DFT results

Compound, Symmetry, Functional, Result
CePt₂GeSi, P4/nmm, r2SCAN, main component Vzz of the EFG tensor at Ge -7.50 ×10²¹ V/m²; asymmetry parameter of the electric field gradient at Ge 0.02; absolute value of eQV_zz/h at the germanium nucleus 35.6 MHz; highest nuclear quadrupole resonance frequency of germanium 5.93 MHz; main component Vzz of the EFG tensor at Si -0.94 ×10²¹ V/m²; asymmetry parameter of the electric field gradient at Si 0.05
YAu₇Zn₅, Imm2, r2SCAN, main component Vzz of the EFG tensor at Y -1.57 ×10²¹ V/m²; asymmetry parameter of the electric field gradient at Y 0.31
CeSc3Ru3, R3m, r2SCAN, main component Vzz of the EFG tensor at Sc 4.83 ×10²¹ V/m²; asymmetry parameter of the electric field gradient at Sc 0.38; absolute value of eQV_zz/h at the scandium nucleus 25.7 MHz; highest nuclear quadrupole resonance frequency of scandium 5.42 MHz; main component Vzz of the EFG tensor at Ru 15.0 ×10²¹ V/m²; asymmetry parameter of the electric field gradient at Ru 0.17
Pd4CuAg3, I4/mmm, r2SCAN, main component Vzz of the EFG tensor at Pd -1.63 ×10²¹ V/m²; asymmetry parameter of the electric field gradient at Pd 0.57; absolute value of eQV_zz/h at the palladium nucleus 26.0 MHz; highest nuclear quadrupole resonance frequency of palladium 7.38 MHz; main component Vzz of the EFG tensor at Cu -1.08 ×10²¹ V/m²; asymmetry parameter of the electric field gradient at Cu 0.00
NaHAt, P-1, r²SCAN+rVV10, main component Vzz of the EFG tensor at Na 0.16 ×10²¹ V/m²; asymmetry parameter of the electric field gradient at Na 0.52; absolute value of eQV_zz/h at the sodium nucleus 0.402 MHz; highest nuclear quadrupole resonance frequency of sodium 0.210 MHz; main component Vzz of the EFG tensor at H 3.18 ×10²¹ V/m²; asymmetry parameter of the electric field gradient at H 0.00
Gd3Si2S8Cl, C2/c, r2SCAN, main component Vzz of the EFG tensor at Si -1.02 ×10²¹ V/m²; asymmetry parameter of the electric field gradient at Si 0.40; main component Vzz of the EFG tensor at Cl -4.33 ×10²¹ V/m²; asymmetry parameter of the electric field gradient at Cl 0.59; absolute value of eQV_zz/h at the chlorine nucleus 8.54 MHz; highest nuclear quadrupole resonance frequency of chlorine 4.51 MHz
C24H16HgMn2N4S6Sb2, P-1, r²SCAN+rVV10, main component Vzz of the EFG tensor at Mn 3.01 ×10²¹ V/m²; asymmetry parameter of the electric field gradient at Mn 0.73; absolute value of eQV_zz/h at the manganese nucleus 24.0 MHz; highest nuclear quadrupole resonance frequency of manganese 6.65 MHz; main component Vzz of the EFG tensor at Sb -32.1 ×10²¹ V/m²; asymmetry parameter of the electric field gradient at Sb 0.45
Co₅NiPt₂, Pbam, r2SCAN, main component Vzz of the EFG tensor at Ni 2.51 ×10²¹ V/m²; absolute value of eQV_zz/h at the nickel nucleus 9.82 MHz; highest nuclear quadrupole resonance frequency of nickel 4.97 MHz
Tl₂BaRuF₈, P2/m, r2SCAN, main component Vzz of the EFG tensor at Tl 15.1 ×10²¹ V/m²; asymmetry parameter of the electric field gradient at Tl 0.02; main component Vzz of the EFG tensor at Ba 10.2 ×10²¹ V/m²; asymmetry parameter of the electric field gradient at Ba 0.83; absolute value of eQV_zz/h at the barium nucleus 58.2 MHz; highest nuclear quadrupole resonance frequency of barium 32.3 MHz
NH₄In(C₂O₄)₂·2H₂O, P6₂22, r²SCAN+rVV10, main component Vzz of the EFG tensor at N -0.27 ×10²¹ V/m²; asymmetry parameter of the electric field gradient at N 0.26; absolute value of eQV_zz/h at the nitrogen nucleus 0.132 MHz; highest nuclear quadrupole resonance frequency of nitrogen 0.108 MHz; main component Vzz of the EFG tensor at In -5.25 ×10²¹ V/m²; asymmetry parameter of the electric field gradient at In 0.49
Ti₅PtSb₃, P6₃/mcm, r2SCAN, main component Vzz of the EFG tensor at Sb 4.98 ×10²¹ V/m²; asymmetry parameter of the electric field gradient at Sb 0.44; absolute value of eQV_zz/h at the antimony nucleus 65.4 MHz; highest nuclear quadrupole resonance frequency of antimony 18.9 MHz
Sc₃Rh₂Zn, P4/mmm, r2SCAN, main component Vzz of the EFG tensor at Rh -1.04 ×10²¹ V/m²; asymmetry parameter of the electric field gradient at Rh 0.00; main component Vzz of the EFG tensor at Zn 1.71 ×10²¹ V/m²; asymmetry parameter of the electric field gradient at Zn 0.00; absolute value of eQV_zz/h at the zinc nucleus 5.06 MHz; highest nuclear quadrupole resonance frequency of zinc 1.52 MHz
La₂Pd₆As₃, P-62m, r2SCAN, main component Vzz of the EFG tensor at La 3.57 ×10²¹ V/m²; asymmetry parameter of the electric field gradient at La 0.00; absolute value of eQV_zz/h at the lanthanum nucleus 17.8 MHz; highest nuclear quadrupole resonance frequency of lanthanum 3.81 MHz; main component Vzz of the EFG tensor at As 2.44 ×10²¹ V/m²; asymmetry parameter of the electric field gradient at As 0.71
Mg(BF₄)F, C2/c, r2SCAN, main component Vzz of the EFG tensor at Mg -3.79 ×10²¹ V/m²; asymmetry parameter of the electric field gradient at Mg 0.09; absolute value of eQV_zz/h at the magnesium nucleus 18.2 MHz; highest nuclear quadrupole resonance frequency of magnesium 5.47 MHz; main component Vzz of the EFG tensor at B -0.123 ×10²¹ V/m²; asymmetry parameter of the electric field gradient at B 0.80
Rb₂TlYCl₆, P2₁/c, r²SCAN+rVV10, main component Vzz of the EFG tensor at Y -0.88 ×10²¹ V/m²; asymmetry parameter of the electric field gradient at Y 0.90
RbAuS₃, C2/c, r²SCAN+rVV10, main component Vzz of the EFG tensor at Rb 2.84 ×10²¹ V/m²; asymmetry parameter of the electric field gradient at Rb 0.20; absolute value of eQV_zz/h at the rubidium nucleus 9.17 MHz; highest nuclear quadrupole resonance frequency of rubidium 4.62 MHz
ThZnGe₂, I4/mmm, r2SCAN, main component Vzz of the EFG tensor at Th 12.9 ×10²¹ V/m²; asymmetry parameter of the electric field gradient at Th 0.00; absolute value of eQV_zz/h at the thorium nucleus 971 MHz; highest nuclear quadrupole resonance frequency of thorium 291 MHz; main component Vzz of the EFG tensor at Zn -2.04 ×10²¹ V/m²; asymmetry parameter of the electric field gradient at Zn 0.00
Ca₃Pd₂Cu₇, R-3m, r2SCAN, main component Vzz of the EFG tensor at Pd -4.44 ×10²¹ V/m²; asymmetry parameter of the electric field gradient at Pd 0.00; absolute value of eQV_zz/h at the palladium nucleus 70.9 MHz; highest nuclear quadrupole resonance frequency of palladium 21.3 MHz
AgNiP4O12, C2/c, r²SCAN+U, main component Vzz of the EFG tensor at Ag -17.8 ×10²¹ V/m²; asymmetry parameter of the electric field gradient at Ag 0.00; main component Vzz of the EFG tensor at Ni 6.27 ×10²¹ V/m²; asymmetry parameter of the electric field gradient at Ni 0.14; absolute value of eQV_zz/h at the nickel nucleus 24.6 MHz; highest nuclear quadrupole resonance frequency of nickel 12.3 MHz
BaSr₂Ga₂Al₃, P6₃/mmc, r2SCAN, main component Vzz of the EFG tensor at Al 0.76 ×10²¹ V/m²; asymmetry parameter of the electric field gradient at Al 0.05; absolute value of eQV_zz/h at the aluminum nucleus 2.69 MHz; highest nuclear quadrupole resonance frequency of aluminum 0.807 MHz
CuScOS, P222₁, r2SCAN, main component Vzz of the EFG tensor at S -3.39 ×10²¹ V/m²; asymmetry parameter of the electric field gradient at S 0.44; absolute value of eQV_zz/h at the sulfur nucleus 5.69 MHz; highest nuclear quadrupole resonance frequency of sulfur 2.94 MHz
Mg₂Ga₈Al, P4/mmm, r2SCAN, main component Vzz of the EFG tensor at Mg 0.12 ×10²¹ V/m²; asymmetry parameter of the electric field gradient at Mg 0.00; absolute value of eQV_zz/h at the magnesium nucleus 0.554 MHz; highest nuclear quadrupole resonance frequency of magnesium 0.166 MHz; main component Vzz of the EFG tensor at Al -0.10 ×10²¹ V/m²; asymmetry parameter of the electric field gradient at Al 0.00
KMgCoH₆, P312, r2SCAN, main component Vzz of the EFG tensor at H 1.11 ×10²¹ V/m²; asymmetry parameter of the electric field gradient at H 0.45; absolute value of eQV_zz/h at the hydrogen nucleus 0.077 MHz; highest nuclear quadrupole resonance frequency of hydrogen 0.066 MHz
BaAg₂GeTeSe₃, P1, r²SCAN+rVV10, main component Vzz of the EFG tensor at Ba -2.84 ×10²¹ V/m²; asymmetry parameter of the electric field gradient at Ba 0.54; absolute value of eQV_zz/h at the barium nucleus 16.2 MHz; highest nuclear quadrupole resonance frequency of barium 8.48 MHz; main component Vzz of the EFG tensor at Ge 1.31 ×10²¹ V/m²; asymmetry parameter of the electric field gradient at Ge 0.77
Li₃CeBi₂S₆, C2/m, r2SCAN, main component Vzz of the EFG tensor at Bi 1.24 ×10²¹ V/m²; asymmetry parameter of the electric field gradient at Bi 0.47; absolute value of eQV_zz/h at the bismuth nucleus 12.7 MHz; highest nuclear quadrupole resonance frequency of bismuth 2.08 MHz
3R-MoTe₂, -, r²SCAN+rVV10, main component Vzz of the EFG tensor at Mo -7.06 ×10²¹ V/m²; asymmetry parameter of the electric field gradient at Mo 0.00; absolute value of eQV_zz/h at the molybdenum nucleus 3.76 MHz; highest nuclear quadrupole resonance frequency of molybdenum 1.13 MHz
Y2(SeO3)3, P63/m, r2SCAN, main component Vzz of the EFG tensor at Y -1.53 ×10²¹ V/m²; asymmetry parameter of the electric field gradient at Y 0.00; main component Vzz of the EFG tensor at Se -36.5 ×10²¹ V/m²; asymmetry parameter of the electric field gradient at Se 0.04
ZrNb₂Fe₉, R-3m, r2SCAN, main component Vzz of the EFG tensor at Zr 6.72 ×10²¹ V/m²; asymmetry parameter of the electric field gradient at Zr 0.00; absolute value of eQV_zz/h at the zirconium nucleus 28.6 MHz; highest nuclear quadrupole resonance frequency of zirconium 8.58 MHz; main component Vzz of the EFG tensor at Nb 2.04 ×10²¹ V/m²; asymmetry parameter of the electric field gradient at Nb 0.00
NaFePO₄, Pnma, r²SCAN+U, main component Vzz of the EFG tensor at Na 1.58 ×10²¹ V/m²; asymmetry parameter of the electric field gradient at Na 0.78; absolute value of eQV_zz/h at the sodium nucleus 3.97 MHz; highest nuclear quadrupole resonance frequency of sodium 2.18 MHz; main component Vzz of the EFG tensor at Fe -11.3 ×10²¹ V/m²; asymmetry parameter of the electric field gradient at Fe 0.73
La₄YC₁₀, Fmmm, r2SCAN, main component Vzz of the EFG tensor at Y 8.39 ×10²¹ V/m²; asymmetry parameter of the electric field gradient at Y 0.89
MgCrSn₄, I4/mcm, r2SCAN, main component Vzz of the EFG tensor at Mg -1.15 ×10²¹ V/m²; asymmetry parameter of the electric field gradient at Mg 0.00; absolute value of eQV_zz/h at the magnesium nucleus 5.52 MHz; highest nuclear quadrupole resonance frequency of magnesium 1.66 MHz; main component Vzz of the EFG tensor at Sn -11.8 ×10²¹ V/m²; asymmetry parameter of the electric field gradient at Sn 0.22
Mg₂Rh₅B₃, P4/mbm, r2SCAN, main component Vzz of the EFG tensor at Mg 0.83 ×10²¹ V/m²; asymmetry parameter of the electric field gradient at Mg 0.98; absolute value of eQV_zz/h at the magnesium nucleus 3.99 MHz; highest nuclear quadrupole resonance frequency of magnesium 1.06 MHz